Simulation summary

When In$_{5}$RhCe (P4/mmm) is calculated with r2SCAN+rVV10, the unit cell volume (Z = 1) is 162.7 Å³. We ran GFN1-xTB (tight binding) on AlGa$_{7}$P$_{2}$As$_{6}$ (R3) and found that its unit cell volume (hexagonal axes) is 1028 Å³, its number of atoms in the cell is 48 and its volume per atom is 21.41 Å³. When CdAtCl (C2) is calculated with GGA-PBEsol, the unit cell volume is 464.7 Å³, the number of formula units Z is 4 and the volume per atom is 38.72 Å³. We ran r2SCAN meta-GGA on cubic HfCaF$_{6}$ and found that its unit cell volume is 613.8 Å³ and its number of formula units Z is 4. We ran GGA-PBEsol on InAlMg$_{2}$P$_{2}$O$_{10}$ (P2$_{1}$) and found that its unit cell volume is 425.0 Å³ and its number of formula units Z is 2. We ran GGA-PBEsol on VZrHfO$_{6}$ (P3m1) and found that its unit cell volume is 90.20 Å³ and its number of atoms in the cell is 9. When Pb$_{2}$ZnRh$_{4}$Fe (P4/mmm) is calculated with MACE-MPA-0 (machine-learned potential), the unit cell volume is 129.4 Å³, the number of atoms in the cell is 8 and the volume per atom is 16.17 Å³. We ran GGA-PBEsol on Fe$_{9}$Ni (P-6m2) and found that its unit cell volume (Z = 1) is 99.08 Å³. When chlorine (Cmce) is calculated with r2SCAN+D3(BJ), the unit cell volume (8 atoms) is 208.0 Å³ and the volume per atom is 26.00 Å³. When Zn2IBr5 (C2) is calculated with r2SCANh, the unit cell volume is 560.2 Å³ and the number of atoms in the cell is 16. We ran HSE12 on AlCu$_{3}$CdMg (P6$_{3}$mc) and found that its unit cell volume (Z = 2) is 180.2 Å³. We ran GGA-PBEsol on mercury sulfide (P6$_{3}$mc) and found that its unit cell volume (8 atoms) is 205.0 Å³.